Computed values

monoclinic MgZn₃O₄ (Cm), negative charge carriers (e⁻) by HSE06+SOC → Seebeck coefficient at 900 K and a carrier concentration of 1e+18 cm⁻³ -476 μV K⁻¹, Seebeck coefficient at 900 K and a carrier concentration of 1e+19 cm⁻³ -281 μV K⁻¹, Seebeck coefficient at 900 K and a carrier concentration of 1e+20 cm⁻³ -113 μV K⁻¹
ZnO (P3m1), holes by r²SCAN+SOC (remark: The undoped crystal's own electrons and holes change the coefficient by 10 μV/K or more up to 10¹⁸ per cm³ at 900 K, and the second set's often at heavier doping and lower temperature too. Those values hang on the gap, and on giving electrons and holes the same relaxation time. r2SCAN usually makes a gap too narrow. HSE06 gives these bands a gap of 2.44 eV) → Seebeck coefficient at 900 K and a carrier concentration of 1e+18 cm⁻³ 742 μV K⁻¹, Seebeck coefficient at 900 K and a carrier concentration of 1e+19 cm⁻³ 605 μV K⁻¹, Seebeck coefficient at 900 K and a carrier concentration of 1e+20 cm⁻³ 408 μV K⁻¹, Seebeck coefficient at 900 K and a carrier concentration of 1e+21 cm⁻³ 219 μV K⁻¹
tetragonal BaHfOS₂ (P4/mmm), valence-band holes by r²SCAN+SOC → Seebeck coefficient at 900 K and a carrier concentration of 1e+18 cm⁻³ 812 μV K⁻¹, Seebeck coefficient at 900 K and a carrier concentration of 1e+19 cm⁻³ 615 μV K⁻¹, Seebeck coefficient at 900 K and a carrier concentration of 1e+20 cm⁻³ 418 μV K⁻¹, Seebeck coefficient at 900 K and a carrier concentration of 1e+21 cm⁻³ 229 μV K⁻¹
tetragonal Ba₃SiS₅ (I4/mcm), valence-band holes by r²SCAN+SOC → Seebeck coefficient at 900 K and a carrier concentration of 1e+18 cm⁻³ 714 μV K⁻¹, Seebeck coefficient at 900 K and a carrier concentration of 1e+19 cm⁻³ 516 μV K⁻¹, Seebeck coefficient at 900 K and a carrier concentration of 1e+20 cm⁻³ 322 μV K⁻¹, Seebeck coefficient at 900 K and a carrier concentration of 1e+21 cm⁻³ 148 μV K⁻¹
monoclinic Ga₂Se₂S (Cc), negative charge carriers (e⁻) by HSE06+SOC → Seebeck coefficient at 900 K and a carrier concentration of 1e+18 cm⁻³ -453 μV K⁻¹, Seebeck coefficient at 900 K and a carrier concentration of 1e+19 cm⁻³ -261 μV K⁻¹, Seebeck coefficient at 900 K and a carrier concentration of 1e+20 cm⁻³ -112 μV K⁻¹
monoclinic CdSe₂O₅ (C2/c), valence-band holes by r²SCAN+SOC → Seebeck coefficient at 900 K and a carrier concentration of 1e+18 cm⁻³ 813 μV K⁻¹, Seebeck coefficient at 900 K and a carrier concentration of 1e+19 cm⁻³ 614 μV K⁻¹, Seebeck coefficient at 900 K and a carrier concentration of 1e+20 cm⁻³ 416 μV K⁻¹, Seebeck coefficient at 900 K and a carrier concentration of 1e+21 cm⁻³ 219 μV K⁻¹
orthorhombic Ba₃SrS₄ (Cmmm), negative charge carriers (e⁻) by r²SCAN+SOC → Seebeck coefficient at 900 K and a carrier concentration of 1e+18 cm⁻³ -647 μV K⁻¹, Seebeck coefficient at 900 K and a carrier concentration of 1e+19 cm⁻³ -449 μV K⁻¹, Seebeck coefficient at 900 K and a carrier concentration of 1e+20 cm⁻³ -255 μV K⁻¹, Seebeck coefficient at 900 K and a carrier concentration of 1e+21 cm⁻³ -95 μV K⁻¹
monoclinic AsSeS (P2₁), negative charge carriers (e⁻) by HSE06+SOC → Seebeck coefficient at 900 K and a carrier concentration of 1e+18 cm⁻³ -720 μV K⁻¹, Seebeck coefficient at 900 K and a carrier concentration of 1e+19 cm⁻³ -522 μV K⁻¹, Seebeck coefficient at 900 K and a carrier concentration of 1e+20 cm⁻³ -325 μV K⁻¹, Seebeck coefficient at 900 K and a carrier concentration of 1e+21 cm⁻³ -140 μV K⁻¹